Calculated properties

r²SCAN predicts that PtCaF₆ (P3̄1c) has a gap slope with pressure of 5.3 meV/GPa, a calculated gap slope with log volume of -0.12 eV, a calculated least direct gap slope with log volume of -0.12 eV and a hydrostatic bulk modulus of 22.0 GPa. r²SCAN predicts that AuY₃O₆ (P1̄) has a gap slope with pressure of 20.8 meV/GPa, a calculated gap slope with log volume of -3.11 eV, a calculated least direct gap slope with log volume of -2.43 eV and a hydrostatic bulk modulus of 150 GPa. r²SCAN gives Cu₃Sr₂O₅ (Cmmm) a gap slope with pressure of 1.6 meV/GPa, a calculated gap slope with log volume of -0.16 eV, a calculated least direct gap slope with log volume of -0.51 eV, a log moment slope with log volume of 0.10 and a hydrostatic bulk modulus of 103 GPa. r2SCAN+rVV10 gives GaCuTeSe (Cc) a gap slope with pressure of 72.1 meV/GPa, a calculated gap slope with log volume of -4.66 eV, a calculated least direct gap slope with log volume of -4.66 eV and a hydrostatic bulk modulus of 64.7 GPa.